When Sc4CSe2S in #10 is calculated with r2SCAN, the field gradient Vzz (C) is -0.29 ×10²¹ V/m², the field gradient's asymmetry (C) is 0.05, the field gradient Vzz (S) is -1.29 ×10²¹ V/m², the field gradient's asymmetry (S) is 0.91, the quadrupole coupling size (S) is 2.16 MHz and the highest NQR line (S) is 1.22 MHz.
We ran HSE06 on Sr2CaMgCl8 in Cmmm (+2% biaxial strain in the (100) plane) and found that its volume is 30.2 Å³/atom.
When Cs3SnPSe7 in P-1 is calculated with r2SCAN+rVV10, the theoretical least direct gap is 1.91 eV and the theoretical band gap with spin-orbit coupling is 1.85 eV. In experiments on it, the band gap is 2.09 eV (triclinic).
When RbK2UTe4 in P2/m is calculated with r2SCAN+rVV10, the mean Bader basin volume (Rb) is 28.1 Å³, the mean Bader basin volume (K) is 24.1 Å³, the mean Bader basin volume (U) is 22.8 Å³ and the mean Bader basin volume (Te) is 54.3 Å³.
We ran r2SCAN+rVV10 shifted to the HSE06 gap on GdAgCs2Br6 in #225 and found that its refractive index at long wavelengths is 1.78, its electronic permittivity is 3.17, its refractive index at 589 nm is 1.81, its Abbe number is 38, its onset of direct absorption at 1 per μm is 4.97 eV and its theoretical onset above band gap is 0.43 eV.
When PtTl in P6/mmm is calculated with r2SCAN, intrinsic part, bands filled at 300 K, the spin Hall conductivity in r2SCAN is 313 ħ/e S/cm and the spin Hall conductivity in r2SCAN with the spin along its own flow is 280 ħ/e S/cm.
When CoLi6O4 in #137 is calculated with r2SCAN+U, the shear modulus is 61.6 GPa, the Young's modulus is 152 GPa, the Poisson ratio is 0.23, the density is 2.80 g/cm³, the hydrostatic bulk modulus is 94.3 GPa and the universal anisotropy index is 0.01.
We ran vdW-DF-cx on Cu2In4Ni in #139 and found that its theoretical band gap is 0.00 eV.
We ran LDA on MoW2GeC4 in #156 (+1% equibiaxial strain in (11-20)) and found that its density of states within about 0.2 eV of the Fermi level is 0.518 states/eV per atom.
When VW3N4 in #156 is calculated with PET-OMat-S (machine-learned potential), the formation energy is -0.34 eV/atom.
We ran r2SCAN+rVV10 on Co2Pr2I in #194 and found that its resistivity times mean free path along worst axis is 55.7 ×10⁻¹⁶ Ω m² and its spin polarisation of current is 24 %.
We ran r2SCAN+U on CoNi3F8 in #21 and found that its field gradient Vzz (Co) is 8.92 ×10²¹ V/m², its field gradient's asymmetry (Co) is 0.89, its quadrupole coupling size (Co) is 90.6 MHz and its highest NQR line (Co) is 17.7 MHz.